First-principles data

| crystal | symmetry | theory | result |
|---|---|---|---|
| Zr5ZnAl4 | #123 | r2SCAN | Fermi-level DOS projected onto Zr 4d orbitals (per eV per Zr atom) 1.16; Fermi-level DOS projected onto Zn 3d orbitals (per eV per Zn atom) 0.023; Fermi-level DOS projected onto Al 3p orbitals (per eV per Al atom) 0.26 |
| Tb2Ni2Al | #71 | r2SCAN | Fermi-level DOS projected onto Tb 5d orbitals (per eV per Tb atom) 0.53; Fermi-level DOS projected onto Ni 3d orbitals (per eV per Ni atom) 0.45; Fermi-level DOS projected onto Al 3p orbitals (per eV per Al atom) 0.60 |
| BaNi3Sb2 | C2/m | r2SCAN | Fermi-level DOS projected onto Ba 5d orbitals (per eV per Ba atom) 0.42; Fermi-level DOS projected onto Ni 3d orbitals (per eV per Ni atom) 0.70; Fermi-level DOS projected onto Sb 5s orbitals (per eV per Sb atom) 0.024; Fermi-level DOS projected onto Sb 5p orbitals (per eV per Sb atom) 0.38 |
| MgPd3Ag | #15 | r2SCAN | Fermi-level DOS projected onto Pd 4d orbitals (per eV per Pd atom) 0.28; Fermi-level DOS projected onto Ag 4d orbitals (per eV per Ag atom) 0.063 |